Calculated properties

Compound, Symmetry, Method, Result
Sr2ZnZrS5, #36, HSE06 + SOC, undoped Seebeck coefficient with scattering by density of states (900 K) -643 μV/K
La2CuAl7, #99, HISS, volume 20 Å³/atom